Computed values

Mn3Ca4SbO12 (P-1, #2)
functional: DFT-HSE06
computed band gap in one spin channel: 3.75 eV

Co5Zr2B4 (Fmmm, #69)
functional: DFT-r2SCAN
imaginary part of the dielectric constant due to interband transitions at 3 eV: 13
imaginary part of the dielectric constant due to interband transitions at 5 eV: 10

Sr4NiPd3In4 (Pm)
functional: DFT-r2SCAN
average nearest-neighbor distance around Pd (CN = 9): 3.068 Å
average nearest-neighbor distance around Ni (CN = 9): 3.031 Å

L12 Zn3Nb
functional: DFT-r2SCAN
superconducting Tc for a Coulomb pseudopotential of 0.10: 0.00 K
superconducting Tc for a Coulomb pseudopotential of 0.16: 0.00 K

Rh2NiYB (P4/mmm, #123)
functional: DFT-r2SCAN
Re(ε) at 633 nm: 4.7
optical dielectric constant (imaginary part, 633 nm): 37

Ag5PO4Se (P4/nmm, #129), point defect Sr_Ag, Wyckoff 2c, x = 0.25, y = 0.25, z = 0.03, in the chemical potential limit that most favors the defect
functional: r2SCAN with HSE06 band edges
remark: further charges may be stable
defect formation enthalpy with the Fermi energy at midgap: 1.72 eV

(010) Al2Ga3PAs4 surface (Cm, #8), slab thickness = 4.0 Å
functional: DFT-r2SCAN
conduction band minimum below the vacuum level: 3.60 eV

VRhGa2 (Fm-3m)
functional: DFT-r2SCAN
cell volume per atom: 14.0 Å³/atom

cubic niobium carbide
functional: BEEF-vdW
G_iso: 203 GPa
aggregate Young's modulus: 497 GPa
isotropic Poisson's ratio: 0.222
C11: 658 GPa
C12: 117 GPa
C13: 117 GPa
observed: shear modulus = 188 GPa (B1, 300 K), Young's modulus = 580 GPa, Poisson's ratio = 0.22 (cubic, 293 K), C11 = 620 GPa (rock salt, single crystal), C12 = 200 GPa (rock salt, single crystal)

SnAu3Mg4 (R-3m, #166)
functional: DFT-r2SCAN
absorption cross section per particle volume (C_abs/V) for a small sphere immersed in water, 400 to 700 nm: 10 μm²/μm³
absorption cross section per particle volume (C_abs/V) for a small sphere immersed in water, 700 to 1350 nm: 1.5 μm²/μm³

CuRhMo (Imm2, #44)
functional: DFT (LDA)
cell volume per atom: 13.1 Å³/atom

AlBiSr2O6 (Fm-3m, #225)
functional: r2SCAN + spin-orbit coupling
VB spin splitting: 0.00 meV
k-linear spin-splitting coefficient of the valence band: 0.00 eV Å
conduction-band spin splitting: 0.00 meV
conduction-band spin-splitting constant α: 0.00 eV Å

Zr2Ru5B2Sb (P4/mbm)
functional: DFT-r2SCAN
Re(ε) at 633 nm: 17
optical dielectric constant (imaginary part, 633 nm): 22

glassy Ge–As–Se (5 at.% Ge, 11 at.% As and 84 at.% Se)
functional: r2SCAN+rVV10
remark: a learned potential made the glass
ρ: 4.284 g/cc
Young's modulus: 13.182 GPa
mean number of nearest neighbours: 2.213
average bond length d_avg: 2.385 Å
per-atom formation energy: 0.015 eV per atom

Al2ZnSe2S2 (C2, #5)
functional: DFT-HSE06
computed minimum vertical gap between the valence and conduction bands: 3.59 eV
computed band gap including spin-orbit coupling: 3.49 eV

B3 beryllium sulfide, point defect Li_i, at the allowed chemical potentials that minimize its formation energy
functional: r2SCAN with HSE06 band edges
defect formation enthalpy with the Fermi energy at midgap: 1.10 eV

Na6O9S2 (Fm-3m, #225)
functional: DFT-r2SCAN
remark: without LO-TO splitting
highest optical phonon frequency at Γ: 1132 1/cm

Sc5O2 (C2/c)
functional: DFT-r2SCAN
bulk elastic modulus: 102 GPa

RaTiP2O8 (C2/m, #12)
functional: DFT-r2SCAN
cell volume per atom: 14.4 Å³/atom

Ge2TeI2 (R-3m, #166)
functional: r2SCAN + spin-orbit coupling
r2SCAN Eg w/ SOC: 1.07 eV

ZnMgSr (P2_1/c, #14)
functional: DFT-r2SCAN
CIE L*: 87
CIE a*: 0.00
color parameter b*: 5
CIE 1976 a,b chroma: 5

TiRbFrCl6 (F-43m, #216)
functional: DFT-PBEsol
bulk elastic modulus: 12 GPa

Sn5Zn3 (Pmmm, #47)
functional: DFT-PBEsol
cell volume per atom: 22.4 Å³/atom

Hg2Mg2SSe3 (P3m1, #156)
functional: GLLB-SC
harmonic mean of the directional hole effective masses: 0.250 m_0

PtMg2Si (P6_3/mmc, #194), holes
functional: r2SCAN + spin-orbit coupling
remark: The undoped crystal's own electrons and holes change the coefficient by 10 μV/K or more up to 10²¹ per cm³ at 300 K, up to 10²¹ at 600 K and up to 10²¹ at 900 K, and the second set's often at heavier doping and lower temperature too. Those values hang on the overlap, and on giving electrons and holes the same relaxation time
thermopower at 300 K for a doping level of 1e+18 cm⁻³: 1 μV K⁻¹
thermopower at 300 K for a doping level of 1e+19 cm⁻³: 1 μV K⁻¹
thermopower at 300 K for a doping level of 1e+20 cm⁻³: 1 μV K⁻¹
thermopower at 300 K for a doping level of 1e+21 cm⁻³: 2 μV K⁻¹

CuRuW (I4mm, #107), cell parameters taken from NbRuCu
functional: DFT-r2SCAN
magnetization M: 0.25 μB/atom

orthorhombic YF3 (Pnma), Mg on Y's site
functional: r2SCAN with HSE06 band edges
remark: further charges may be stable
number of unpaired spins in charge state 0: 1
number of unpaired spins in charge state -1: 0.00

Ag2Ga2TeS3 (C2)
functional: strained cells' stresses (r2SCAN)
longitudinal elastic stiffness given to AMSET: 84 GPa

Be2PN3 (Cmc2_1, #36), point defect Mn_Be
functional: r2SCAN with HSE06 band edges
zero-phonon transition energy for electron capture by the q = +1 defect: 4.01 eV
structural relaxation energy after a defect of charge +1 captures an electron: 0.85 eV
average phonon energy for electron capture in charge state +1: 91 meV
S (Huang–Rhys, lower bound) for e⁻ capture at q = +1: 9.4
classical energy barrier to non-radiative electron capture by the defect in charge state +1: 2.92 eV
PL peak position for radiative electron capture by the +1 charge state: 3.16 eV

La2Pd2Sn (P4/mbm)
functional: DFT-r2SCAN
worst-axis ρ0λ: 22.8 ×10⁻¹⁶ Ω m²

Cu2PtRh (C2/m, #12)
functional: DFT-r2SCAN
worst-axis ρ0λ: 11.3 ×10⁻¹⁶ Ω m²

B6Ge (R-3m, #166)
functional: DFT-r2SCAN
lowest zone-centre optic mode frequency (negative when imaginary): 146.5 1/cm